- SrZrSO6 (space group P312): DFT (r2SCAN) volume of the conventional unit cell 117.8 Å³, number of formula units Z 1
- HgTe (space group P3221, no. 154): r²SCAN+D3(BJ) volume of the conventional unit cell (6 atoms) 187.5 Å³
- Cs3La3Si2Br4 (space group Cc): DFT (r2SCAN) volume of the conventional unit cell 1984 Å³, number of atoms in the cell 48, volume per atom 41.34 Å³
- Lu3Te4 (space group C2/m, no. 12): r²SCAN+D4 volume of the conventional unit cell 429.1 Å³, number of atoms in the cell 14
- K2HgSiO4 (space group I-4, no. 82): r²SCANh volume of the conventional unit cell (Z = 2) 252.8 Å³, volume per atom 15.80 Å³
- Co2Rh3Ir3 (space group Immm): DFT (r2SCAN) volume of the conventional unit cell 212.2 Å³, number of formula units Z 2
- Cd3Hg3S2Te4 (space group P3m1): DFT (LDA) volume of the conventional unit cell (Z = 1) 353.0 Å³
- CdSnSi2O7 (space group C2, no. 5): MACE-MPA-0 (machine-learned potential) volume of the conventional unit cell (Z = 2) 272.0 Å³, volume per atom 12.37 Å³
- Au6AlSe2 (space group P21/m, no. 11): DFT (r2SCAN) volume of the conventional unit cell 376.2 Å³, number of formula units Z 2
- ThCo2Si2 (space group I4/mmm): DFT-PBEsol volume of the conventional unit cell (10 atoms) 152.4 Å³, volume per atom 15.24 Å³
- foordite SnNb2O6: DFT (r2SCAN) volume of the conventional unit cell (Z = 4) 469.0 Å³
- PbReO4F (space group C2/m, no. 12): r²SCAN+rVV10 volume of the conventional unit cell 541.5 Å³, number of atoms in the cell 28
- Sr2LuNbO6 (space group C2/m, no. 12): DFT (r2SCAN) volume of the conventional unit cell (20 atoms) 277.5 Å³
- LiSrP (space group P-6m2, no. 187): DFT (LDA) volume of the conventional unit cell 63.31 Å³, number of atoms in the cell 3
- BaNbS3 (space group Pm-3m): rMS-RPBEl volume of the conventional unit cell (5 atoms) 117.4 Å³, volume per atom 23.47 Å³
- Sn3PbSSe2Te (space group Pmmm, no. 47): DFT (LDA) volume of the conventional unit cell (Z = 1) 211.4 Å³, volume per atom 26.42 Å³